DFT results

According to PET-OMat-S (machine-learned potential), trigonal CoNi$_2$Si$_6$ (space group P$\bar{3}$m1, No. 164) has a cell volume V (9 atoms) of 117.5 Å³.